1. FePt8Al2 in C2/m, no. 12: r2SCAN volume 14.8 Å³/atom
2. BaPdIn2Ge in I4mm, no. 107: r2SCAN interband ε2 (3 eV) 11, interband ε2 (5 eV) 5.9
3. PbHg2O4 in C2/m, no. 12: r2SCAN bulk modulus 94 GPa
4. Fd-3m Si(110) on P42/mnm SnO2(110): r2SCAN+rVV10 with HSE06 band edges valence offset (film less substrate) 2.80 eV, conduction offset (film less substrate) 1.06 eV
5. LaYPd4Sn2 in P-6m2, no. 187: r2SCAN superconducting temperature at other mu star (0.10) 0.70 K, superconducting temperature at other mu star (0.16) 0.14 K
6. CaFeTeO6 in P-31c, no. 163: r2SCAN+U (remark: Force constants that were fitted to randomly displaced supercells do give a clearly imaginary mode, which these waves may have missed) highest phonon frequency 735 cm-1, highest longitudinal phonon frequency at gamma 735 cm-1, mean phonon frequency 380 cm-1, Debye temperature of the mean phonon frequency 728 K, widest phonon gap 24 cm-1, zero point energy 70.6 meV/atom
7. amorphous Hf22.4Sc19O29.3N29.3: r2SCAN+rVV10 (remark: a learned potential made the glass; this method failed its lab check; its conductivities tend to be low) Allen-Feldman thermal conductivity at 300 K 0.832 W/(m K), thermal diffusivity at 300 K 0.342 mm²/s
8. La2RhPt3P4 in P-4m2, no. 115: r2SCAN states at the Fermi level per eV per atom of its element (La 5d) 0.24, states at the Fermi level per eV per atom of its element (La 4f) 0.054, states at the Fermi level per eV per atom of its element (Rh 4d) 0.88, states at the Fermi level per eV per atom of its element (Pt 5d) 0.24, states at the Fermi level per eV per atom of its element (P 3p) 0.22
9. NbVCo2Sn2 in Pm, no. 6: r2SCAN hole mass (at 3° from a) 1.4 m_e, hole mass (along b) 1.6 m_e, hole mass (at 3° from the normal to the ab plane) 1.8 m_e
10. Sr2MnAsO6 in I4/m, no. 87: r2SCAN+U magnetisation 0.41 T
11. EuPb2Bi in P4/mmm, no. 123: r2SCAN+rVV10 interband ε2 (0.5 eV) 92, interband ε2 (0.75 eV) 81, interband ε2 (1 eV) 57, interband ε2 (1.25 eV) 41, interband ε2 (1.5 eV) 31, interband ε2 (2 eV) 21
12. Pd7Cu4Ga in P-3m1, no. 164, (10-10) slab, film thickness 11.0 Å: rev-vdW-DF2 density of states within about 0.2 eV of the Fermi level 0.531 states/eV per atom
13. SrGa2Sn2 in I4/mmm: r2SCAN plasma frequency 6.61 eV, rms Fermi velocity 11.7 ×10⁵ m/s, resistivity times mean free path 14.2 ×10⁻¹⁶ Ω m², lowest plasma frequency 2.52 eV, highest plasma frequency 7.89 eV, resistivity times mean free path along best axis 10.2 ×10⁻¹⁶ Ω m²
14. Y2Ir5InSi2 in P4/mbm, no. 127: r2SCAN absorption of a small sphere in water (400 to 700 nm) 18 μm²/μm³, absorption of a small sphere in water (700 to 1350 nm) 3.7 μm²/μm³
15. La2CoPdO6 in P21/c, no. 14: r2SCAN+U Neel temperature 32 K, mean field temperature 46 K, Curie Weiss temperature -46 K, magnon bandwidth 8.6 meV, fastest magnon speed 5.9 km/s, slowest magnon speed 4.3 km/s
16. Mg3Si2 in P4/mbm, no. 127, O interstitial (O_i): r2SCAN volume that one added O atom takes up 1.8 Å³, change of the cell's net moment with one O atom added 0.00 μB
17. Bi4GeTe6S in P-3m1: r2SCAN+rVV10 bulk modulus 32 GPa
18. LuIrSe2S in Pnma, no. 62: HSE06+D3 volume 18.6 Å³/atom
19. MgMnSi in P4/nmm, no. 129, +1.2% uniaxial strain parallel to [001]: HSE06 calculated band gap 0.00 eV
20. C21H30AuF6Sb in R3, no. 146: r2SCAN+rVV10 mean Bader charge (Au) 0.36 e, mean Bader charge (C) -0.02 e, mean Bader charge (Sb) 3.39 e, mean Bader charge (H) 0.04 e, mean Bader charge (F) -0.73 e
21. Ti2NbNi3Cu3Al3 in Imm2, no. 44: r2SCAN volume 13.1 Å³/atom
22. AgCuBi2O2Se2 in P-4m2, no. 115: MACE-MPA-0 (machine-learned potential) lowest optical phonon at the zone centre (negative if imaginary) -32.20 cm⁻¹
23. PbO in I41/a, (101) surface: r2SCAN adsorption energy of whole H2 in r2SCAN -0.10 eV
24. Ba8CoTi3Si8O32 in P4: r2SCAN+U nearest neighbours (Si–O) 1.59 Å, nearest neighbours (Ti–O) 1.69 Å, nearest neighbours (Co–O) 1.71 Å, nearest neighbours (Ba–O) 2.66 Å
25. ScPd2Ga2 in Pmmn, no. 59: r2SCAN field gradient Vzz (Sc) -1.69 ×10²¹ V/m², field gradient's asymmetry (Sc) 0.74, quadrupole coupling size (Sc) 9.00 MHz, highest NQR line (Sc) 1.82 MHz
26. SrCaTi2O6 in Cmcm, no. 63: r2SCAN density 4.59 g/cm³, energy above competing phases 15 meV/atom, cohesive energy 6.45 eV/atom
27. ZrNiRhPd in Pmmm, no. 47: r2SCAN with spin–orbit coupling orbital moments (spins along a, Zr) -0.002 μB, orbital moments (spins along a, Ni) 0.030 μB, orbital moments (spins along a, Pd) 0.007 μB, orbital moments (spins along b, Zr) -0.002 μB, orbital moments (spins along b, Ni) 0.034 μB
28. K2H4TeO6 in C2/c: r2SCAN+rVV10 distance to the next valence band 0.00 eV
29. VCr2Ru5 in Fmm2, no. 42: r2SCAN states at the Fermi level 0.92 per eV per atom
30. Ca3Mg in Pm-3m, no. 221: r2SCAN reflectance (450 nm) 61 %, reflectance (550 nm) 78 %, reflectance (633 nm) 79 %, reflectance (650 nm) 78 %
31. ZrFe2P2 in P-3m1, no. 164: r2SCAN with spin–orbit coupling magnetic anisotropy constant 0.36 MJ/m³, magnetic anisotropy energy 0.083 meV per magnetic atom
32. Mo3NiB3 in Cmcm, no. 63: r2SCAN interband ε2 (3 eV) 17, interband ε2 (5 eV) 14